PBEsol run on Nb2Ir3Co3 (Amm2) finished: average DOS within approximately ±0.4 eV of the Fermi level = 0.839 states/eV per atom, DOS spin polarization near EF = -1.38 %, maximum local spin moment = 0.097 μ_B